* aluminum telluride Al2Te5 in C2/m, at 300 K: r²SCAN+rVV10 lattice thermal conductivity (a) 0.76 W/(m K), lattice thermal conductivity (b) 6.9 W/(m K), lattice thermal conductivity (c) 1.2 W/(m K)
* magnesium aluminum oxide MgAl10O16 in R3m, at 600 K: r2SCAN lattice thermal conductivity (a) 12 W/(m K), lattice thermal conductivity (b) 12 W/(m K), lattice thermal conductivity (c) 11 W/(m K)
* lanthanum cobalt gallium oxide La2CoGaO6 in R-3, at 600 K: r²SCAN+U lattice thermal conductivity (a) 1.8 W/(m K), lattice thermal conductivity (b) 1.8 W/(m K), lattice thermal conductivity (c) 2.1 W/(m K)
* wurtzite-derived MgGeN2, at 300 K: r2SCAN lattice thermal conductivity (a) 63 W/(m K), lattice thermal conductivity (b) 66 W/(m K), lattice thermal conductivity (c) 68 W/(m K)
* Cd2OSe in I-42d, at 300 K: r2SCAN lattice thermal conductivity 3.2 W/(m K), isotopically pure lattice thermal conductivity 3.3 W/(m K), lattice thermal conductivity in 100 nm grains 2.0 W/(m K), lattice thermal diffusivity 1.8 mm²/s, isochoric heat capacity 1.75 MJ/(m³ K), heat capacity weighted anharmonic linewidth percent of frequency 1.9
* lanthanum yttrium indium oxide La2YInO6 in P21/c, at 300 K: r2SCAN lattice thermal conductivity 2.7 W/(m K), isotopically pure lattice thermal conductivity 2.7 W/(m K), lattice thermal conductivity in 100 nm grains 2.0 W/(m K), lattice thermal diffusivity 1.1 mm²/s, isochoric heat capacity 2.37 MJ/(m³ K), heat capacity weighted anharmonic linewidth percent of frequency 3.8
* CaV(CO3)2 in R-3, at 300 K: r²SCAN+U lattice thermal conductivity (a) 7.8 W/(m K), lattice thermal conductivity (b) 7.8 W/(m K), lattice thermal conductivity (c) 6.5 W/(m K)
* K3VO(CO3)(O2)2 in Cm, at 300 K: r2SCAN lattice thermal conductivity 0.93 W/(m K), isotopically pure lattice thermal conductivity 0.93 W/(m K), lattice thermal conductivity in 100 nm grains 0.82 W/(m K), lattice thermal diffusivity 0.46 mm²/s, isochoric heat capacity 2.04 MJ/(m³ K)
* GeAs in R3m, at 300 K: r²SCAN+rVV10 lattice thermal conductivity (a) 44 W/(m K), lattice thermal conductivity (b) 44 W/(m K), lattice thermal conductivity (c) 2.9 W/(m K)
* lithium chromium vanadium oxide Li2CrVO4 in C2/m, at 600 K: r²SCAN+U lattice thermal conductivity 5.0 W/(m K), isotopically pure lattice thermal conductivity 5.0 W/(m K), lattice thermal conductivity in 100 nm grains 4.4 W/(m K), lattice thermal diffusivity 1.1 mm²/s, isochoric heat capacity 4.33 MJ/(m³ K), heat capacity weighted anharmonic linewidth percent of frequency 6.1
* magnesium cobalt sulfide MgCo2S4 in Fd-3m, at 300 K: r2SCAN lattice thermal conductivity 21 W/(m K), isotopically pure lattice thermal conductivity 21 W/(m K), lattice thermal conductivity in 100 nm grains 9.9 W/(m K), lattice thermal diffusivity 9.8 mm²/s, isochoric heat capacity 2.13 MJ/(m³ K), heat capacity weighted anharmonic linewidth percent of frequency 0.42
* ilmenite-type MnGeO3 in R-3, at 300 K: r²SCAN+U lattice thermal conductivity (a) 12 W/(m K), lattice thermal conductivity (b) 12 W/(m K), lattice thermal conductivity (c) 8.1 W/(m K)
* silver iron oxide AgFeO2 in C2/c, at 600 K: r²SCAN+U lattice thermal conductivity (a) 3.4 W/(m K), lattice thermal conductivity (b) 4.1 W/(m K), lattice thermal conductivity (c) 4.7 W/(m K)
* La6UO12 in R-3, at 300 K: r2SCAN lattice thermal conductivity 4.4 W/(m K), isotopically pure lattice thermal conductivity 4.4 W/(m K), lattice thermal conductivity in 100 nm grains 2.9 W/(m K), lattice thermal diffusivity 2.1 mm²/s, isochoric heat capacity 2.11 MJ/(m³ K), heat capacity weighted anharmonic linewidth percent of frequency 2.4
* Sr2MgSb2 in Cmc21, at 300 K: r²SCAN+rVV10 lattice thermal conductivity 2.1 W/(m K), isotopically pure lattice thermal conductivity 2.1 W/(m K), lattice thermal conductivity in 100 nm grains 1.5 W/(m K), lattice thermal diffusivity 1.7 mm²/s, isochoric heat capacity 1.18 MJ/(m³ K), heat capacity weighted anharmonic linewidth percent of frequency 1.5
* rubidium manganese antimonide RbMnSb in P4/nmm, at 300 K: r²SCAN+rVV10 lattice thermal conductivity (a) 4.4 W/(m K), lattice thermal conductivity (b) 4.4 W/(m K), lattice thermal conductivity (c) 1.4 W/(m K)
* silver sulfide AgS2 in C2/m, at 600 K: r²SCAN+rVV10 lattice thermal conductivity (a) 0.97 W/(m K), lattice thermal conductivity (b) 2.9 W/(m K), lattice thermal conductivity (c) 0.63 W/(m K)
* zinc beryllium selenide ZnBe2Se3 in Cc, at 300 K: r2SCAN lattice thermal conductivity (a) 20 W/(m K), lattice thermal conductivity (b) 18 W/(m K), lattice thermal conductivity (c) 20 W/(m K)
* TlSc3(BO3)4 in R32, at 300 K: r2SCAN lattice thermal conductivity 3.2 W/(m K), isotopically pure lattice thermal conductivity 3.2 W/(m K), lattice thermal conductivity in 100 nm grains 2.7 W/(m K), lattice thermal diffusivity 1.3 mm²/s, isochoric heat capacity 2.46 MJ/(m³ K), heat capacity weighted anharmonic linewidth percent of frequency 2.6
* langasite-type Ba3Ga3NbSi2O14, at 600 K: r2SCAN lattice thermal conductivity 1.6 W/(m K), isotopically pure lattice thermal conductivity 1.6 W/(m K), lattice thermal conductivity in 100 nm grains 1.4 W/(m K), lattice thermal diffusivity 0.62 mm²/s, isochoric heat capacity 2.64 MJ/(m³ K), heat capacity weighted anharmonic linewidth percent of frequency 5.6
* Sr2CrO3Br in P4/nmm, at 600 K: r²SCAN+U+rVV10 lattice thermal conductivity (a) 2.9 W/(m K), lattice thermal conductivity (b) 2.9 W/(m K)
* UVSe3 in Pnma, at 600 K: r2SCAN lattice thermal conductivity (a) 1.1 W/(m K), lattice thermal conductivity (b) 0.93 W/(m K), lattice thermal conductivity (c) 0.74 W/(m K)
* ZnAlON in Pca21, at 600 K: r2SCAN lattice thermal conductivity 8.9 W/(m K), isotopically pure lattice thermal conductivity 9.2 W/(m K), lattice thermal conductivity in 100 nm grains 6.3 W/(m K), lattice thermal diffusivity 2.9 mm²/s, isochoric heat capacity 3.10 MJ/(m³ K), heat capacity weighted anharmonic linewidth percent of frequency 1.7
* ordered Ba0.25Sr0.75O in Cmmm, at 300 K: r2SCAN lattice thermal conductivity (a) 4.1 W/(m K), lattice thermal conductivity (b) 3.9 W/(m K), lattice thermal conductivity (c) 4.7 W/(m K)
* melilite-type Ba2CoSi2O7, at 300 K: r²SCAN+U lattice thermal conductivity (a) 3.0 W/(m K), lattice thermal conductivity (b) 3.0 W/(m K), lattice thermal conductivity (c) 2.6 W/(m K)
* GeSb in C2/m, at 600 K: r²SCAN+rVV10 lattice thermal conductivity 3.3 W/(m K), isotopically pure lattice thermal conductivity 3.4 W/(m K), lattice thermal conductivity in 100 nm grains 2.2 W/(m K), lattice thermal diffusivity 2.3 mm²/s, isochoric heat capacity 1.45 MJ/(m³ K), heat capacity weighted anharmonic linewidth percent of frequency 1.6
* magnesium molybdenum oxide Mg2MoO4 in P4122, at 600 K: r²SCAN+U lattice thermal conductivity 6.9 W/(m K), isotopically pure lattice thermal conductivity 7.0 W/(m K), lattice thermal conductivity in 100 nm grains 4.8 W/(m K), lattice thermal diffusivity 2.1 mm²/s, isochoric heat capacity 3.39 MJ/(m³ K), heat capacity weighted anharmonic linewidth percent of frequency 2.3
* Cu2InBS4 in I-4, at 600 K: r2SCAN lattice thermal conductivity 2.0 W/(m K), isotopically pure lattice thermal conductivity 2.0 W/(m K), lattice thermal conductivity in 100 nm grains 1.5 W/(m K), lattice thermal diffusivity 0.89 mm²/s, isochoric heat capacity 2.27 MJ/(m³ K), heat capacity weighted anharmonic linewidth percent of frequency 7.9
* ZnSnSbAs in R3m, at 300 K: r²SCAN+rVV10 lattice thermal conductivity 11 W/(m K), isotopically pure lattice thermal conductivity 11 W/(m K), lattice thermal conductivity in 100 nm grains 5.2 W/(m K), lattice thermal diffusivity 7.8 mm²/s, isochoric heat capacity 1.42 MJ/(m³ K), heat capacity weighted anharmonic linewidth percent of frequency 1.2
* magnesium platinum oxide Mg2Pt3O8 in C2/m, at 600 K: r2SCAN lattice thermal conductivity (a) 5.4 W/(m K), lattice thermal conductivity (b) 14 W/(m K), lattice thermal conductivity (c) 18 W/(m K)
* copper tantalum oxide CuTaO3 in C2/m, at 300 K: r2SCAN lattice thermal conductivity 3.2 W/(m K), isotopically pure lattice thermal conductivity 3.2 W/(m K), lattice thermal conductivity in 100 nm grains 2.1 W/(m K), lattice thermal diffusivity 1.3 mm²/s, isochoric heat capacity 2.34 MJ/(m³ K), heat capacity weighted anharmonic linewidth percent of frequency 2.9
* strontium calcium gallium oxide SrCaGa4O8 in Imm2, at 300 K: r2SCAN lattice thermal conductivity (a) 1.7 W/(m K), lattice thermal conductivity (b) 1.5 W/(m K), lattice thermal conductivity (c) 1.7 W/(m K)